First-principles data

crystal & symmetry & theory & ε′(633 nm) & absorptive part ε$_{2}$ of the complex permittivity for 633 nm light \\
\hline
tetragonal TiNi$_{3}$Pt$_{4}$ intermetallic & I4/mmm & DFT (r2SCAN) & -3.7 & 32 \\
Hf2GeSi & Amm2 & DFT (r2SCAN) & 2.9 & 19 \\